DFT results

Tm₃N₂ (space group P3̄m1), (101̄1) surface
functional: r2SCAN+rVV10
work function φ: 3.0 eV

Pt₂PdCu₃ (space group P4/mmm), (1 1 0) surface, d_slab = 3.9 Å
functional: DFT (LDA)
work function φ: 5.5 eV